Computed values

According to DFT (r2SCAN), Ir$_5$Hf$_4$Mg in P4/mmm has a plasma energy of 5.44 eV, an rms Fermi velocity ⟨v_F²⟩^(1/2) of 6.17 ×10⁵ m/s, a ρ$_{0λ}$ product of 10.6 ×10⁻¹⁶ Ω m², a lowest plasma frequency ω$_p$ of 1.43 eV, a largest intraband plasma frequency of 6.59 eV and a figure of merit ρλ along the optimal transport axis of 7.25 ×10⁻¹⁶ Ω m².

At the r2SCAN+U level, FeBa$_2$TlO$_5$ in Cmc2$_1$ shows a ΔE$_{hull}$ of 49 meV/atom, a theoretical density of 6.93 g cm⁻³ and a spin-orbit-corrected formation energy per atom of -2.050 eV/atom.

According to DFT (r2SCAN), GaMo$_4$GeC$_2$ in P$\bar{6}$m2 has an electric field gradient V$_{zz}$ at Ga of -12.8 ×10²¹ V/m², an EFG asymmetry parameter η at the Ga site of 0.00, an absolute value of the nuclear quadrupole coupling constant of gallium of 53.1 MHz, a position of the highest-frequency peak in the gallium NQR spectrum of 26.5 MHz, an electric field gradient V$_{zz}$ at Ge of -14.6 ×10²¹ V/m² and an EFG asymmetry parameter η at the Ge site of 0.00.

According to DFT (r2SCAN), Sn$_3$Cu$_2$Sr$_2$ in Cmcm has a volume-normalized absorption cross section of a small nanosphere in water (400–700 nm) of 15 μm²/μm³ and a volume-normalized absorption cross section of a small nanosphere in water (700–1350 nm) of 7.1 μm²/μm³.